First-principles data

Calculations on Ti4PdCu (P4/mmm, no. 123) with DFT-PBEsol yield a unit cell volume of 91.45 Å³ and a number of atoms in the cell of 6.